Calculated properties

formula & space group & theory & longitudinal elastic wave velocity [km s⁻¹] & transverse sound velocity vt [km s⁻¹] & Debye temperature [K] \\
\hline
CrP4 & No. 15 & vdW-DF2 & 6.44 & 3.81 & 463 \\